At the r2SCAN meta-GGA level, Ti$_{2}$TaPd$_{8}$ (space group C2/m, #12) shows a convex hull distance ΔE$_{hull}$ of 54 meV/atom, a crystal binding energy relative to isolated atoms of 5.11 eV per atom, a N(E$_{F}$) of 0.46 per eV per atom, a γ$_{band}$ of 12.0 mJ/(mol K²), a density of 11.25 g/cm³ and an energy of formation including the spin-orbit interaction of -0.548 eV per atom.